Simulation summary

Q: What does HSE06 give for KO4H4F [#61]?
A: The calculated direct band gap is 6.97 eV and the calculated band gap in the presence of spin-orbit coupling is 6.97 eV.

Q: What does HSE06 give for RbMgVBr6 [C2]?
A: The calculated direct band gap is 2.67 eV.

Q: What does HSE06 give for Am2O2S [P-3m1]?
A: The calculated direct band gap is 1.68 eV.

Q: What does HSE06 give for Sr3La4O9 [#146]?
A: The calculated direct band gap is 4.59 eV and the calculated band gap in the presence of spin-orbit coupling is 4.56 eV.